We ran DFT (r2SCAN) on sodium hexachlororhodate(III) (P-31c) and found that its electrons per atom (filled shells, Rh 4d) is 7.6, its band centre from the valence band top (filled shells, Rh 4d) is -1.86 eV, its electrons per atom (filled shells, Cl 3p) is 5.5 and its band centre from the valence band top (filled shells, Cl 3p) is -2.30 eV.
We ran DFT (r2SCAN) on CuNNiSr$_{2}$ (P4/mmm) and found that its net magnetic moment is 0.07 μB/atom.
We ran hybrid DFT (HSE06) on Zn on Se's site in MgZn7Se8 (F-43m) (site 16e at 0.63 0.63 0.63) and found that its emission width at 300 K (hole capture at charge +1) is 0.42 eV.
We ran rVV10 on a freestanding sheet of H$_{3}$NaO$_{2}$ (Pbca) (layer count 2) and found that its cleavage energy is 0.41 J/m2.
We ran DFT (r2SCAN) on silver indium sulfide (R-3m) and found that its shear modulus is 21 GPa and its Young's modulus is 57 GPa.
We ran r2SCAN+rVV10 on W(110) on B-ended ScB2(0001) (aluminium diboride structure) and found that its work of separation is 6.43 J/m², its work of adhesion (at most twice the metal's surface energy) is 6.43 J/m², its contact angle is 50 degrees and its spacing is 1.81 Å.
We ran DFT (r2SCAN) on elpasolite CuF$_{6}$K$_{2}$Na and found that its vibrational free energy (50 K) is 44 meV/atom, its vibrational free energy (100 K) is 40 meV/atom, its vibrational free energy (200 K) is 25 meV/atom, its vibrational free energy (298 K) is 0.0 meV/atom, its vibrational free energy (600 K) is -117 meV/atom and its vibrational free energy (1000 K) is -330 meV/atom.
When Tl4Br3F2 (C2/m) is calculated with r2SCAN+rVV10, the reflectance (450 nm) is 10 %, the reflectance (550 nm) is 11 %, the reflectance (633 nm) is 18 % and the reflectance (650 nm) is 18 %.